Simulation summary

Al₂ZnNaN₃ (space group Pbca, no. 61) by r²SCAN -> energy of formation -0.96 eV per atom
red bronze Mo₃KO₉ by rev-vdW-DF2 -> net moment 0.00 μB per atom